Calculated properties

r²SCAN predicts that BaMg₃In₃ (Pmmn) has a hyperbolic window width of 0.00 eV and a mean imaginary part of the interband dielectric function from 800 to 2500 nm of 30.
r²SCAN predicts that CaB₂TeO₆ (R-3) has a volume of 12 Å³ per atom.
r²SCAN predicts that Ta₄MnFe₃ (P4/mmm) has a bulk modulus B of 223 GPa.
r2SCAN+U predicts that Cu₂MnTiO₆ (P2/m) has a calculated min. direct gap of 0.49 eV.
r2SCAN+rVV10 gives Sn₄As₃Se (Cmmm) a density of states at the Fermi level of 0.36 per eV per atom.
r²SCAN predicts that Sr₃Au₂In₇ (R-3m) has a calculated electronic band gap of 0.0 eV.
r²SCAN predicts that Ra₂PtH₆ (Cmce) has an energy separation ΔE to the next valence band of 0.00 eV.
r²SCAN gives La₂Pt₄In₃Ge (P-4m2) a density of states at the Fermi level with spin-orbit coupling of 0.56 per eV per atom.
r2SCAN + SOC gives MnNiRhGe (I-4m2) a spin magnetization of 0.99 T.
r²SCAN predicts that the 99Ru Mössbauer effect in RuPtGa₂ (P4/mmm) has a chemical isomer shift of Ru relative to ruthenium metal of -0.65 mm/s, a Ru quadrupole interaction eQV_zz of 0.13 mm/s, a ruthenium electric field gradient (V_zz) of 1.65 ×10²¹ V/m² and an EFG asymmetry (Ru) of 0.00.
PET-OMat-S (machine-learned potential) gives PtFeP2 (P21/m) a VRH shear modulus G of 49.90 GPa, an isotropic Young's modulus in the Voigt–Reuss–Hill (VRH) scheme of 137.1 GPa, a Poisson's ratio (Hill) of 0.373, a longitudinal sound velocity v_l (polycrystalline) of 5.038 km/s, an aggregate shear-wave velocity V_S of 2.265 km/s and a θ_D from the mean sound velocity of 320.6 K.
r²SCAN predicts that WMo (P21/m) has a density of states at the Fermi level with spin-orbit coupling of 0.45 per eV per atom.
r²SCAN gives Ba₃ScNb₂O₉ (P-3m1) (remark: metallic, and in good metals electrons carry most of the heat) a bulk-to-shear modulus ratio of 1.69, a longitudinal sound velocity of 6.89 km/s, a shear sound velocity of 3.96 km/s, a Debye velocity of 4.40 km/s, a θ_Debye of 545 K and a κ_L,min of 1.4 W m⁻¹ K⁻¹.
r²SCAN gives Zr₂CoIr₃Si₄ (P-4m2) a zirconium electric field gradient (V_zz) of 6.54 ×10²¹ V/m², an EFG asymmetry (Zr) of 0.07, a Zr NQCC (absolute value) of 27.8 MHz, a frequency of the uppermost Zr NQR line of 8.34 MHz, a cobalt electric field gradient (V_zz) of -3.12 ×10²¹ V/m² and an EFG asymmetry (Co) of 0.00.
r²SCAN predicts that a ζ′-Au₅Sn(10-11) slab (top layer Au, then Au and Au) has a workfunction of 5.1 eV.
BEEF-vdW predicts that an α′-Ag₃In(111) slab (Pm-3m) (7.2 Å thin film) has a surface formation energy of 0.6 J/m2.
GGA-PBEsol predicts that RbLi₂Bi (Pmmn) has a ΔE_f of -0.5 eV/atom.
r²SCAN predicts that SrAu₂F₈ (I-4) has a d_NN(Au–F) of 1.91 Å and a d_NN(Sr–F) of 2.47 Å.
r²SCAN gives La₈CoRuPd₂ (P2/m) a number of electrons in occupied 5d states per La atom of 2.1, a centre of gravity of the occupied La 5d states with respect to the Fermi energy of -1.62 eV, a number of electrons in occupied 4f states per La atom of 0.2, a centre of gravity of the occupied La 4f states with respect to the Fermi energy of -1.79 eV, a number of electrons in occupied 3d states per Co atom of 7.9 and a centre of gravity of the occupied Co 3d states with respect to the Fermi energy of -1.83 eV.
r²SCAN predicts that Ni₄ZnGa₃ (P4/mmm) has a nickel electric field gradient (V_zz) of 0.63 ×10²¹ V/m², an EFG asymmetry (Ni) of 0.94, a Ni NQCC (absolute value) of 2.48 MHz, a frequency of the uppermost Ni NQR line of 1.41 MHz, a zinc electric field gradient (V_zz) of -0.21 ×10²¹ V/m² and an EFG asymmetry (Zn) of 0.00.
r²SCAN gives ScRh₆GeP₃ (P-6) a ρ × λ (worst axis) of 46.1 ×10⁻¹⁶ Ω m².
r²SCAN predicts that Co₂Ni₅Ir (Immm) has a plasma energy of 4.83 eV, a root-mean-square Fermi velocity of 2.99 ×10⁵ m/s, a λ × ρ_0 of 8.42 ×10⁻¹⁶ Ω m², a minimum plasma energy ħω_p of 3.97 eV, a largest principal plasma frequency of 6.11 eV and a figure of merit ρλ along the optimal transport axis of 5.83 ×10⁻¹⁶ Ω m².
GGA-PBEsol predicts that Na₄PdPtSe₄ (Cm) has a volume of 22 Å³ per atom.
r2SCAN+rVV10 gives C12H10N4O2 (P21/c) an elastic stiffness C11 of 19.7 GPa, an elastic stiffness C12 of 15.2 GPa, an elastic stiffness C13 of 7.1 GPa, an elastic stiffness C22 of 40.4 GPa, an elastic stiffness C23 of 7.2 GPa and an elastic stiffness C33 of 41.3 GPa.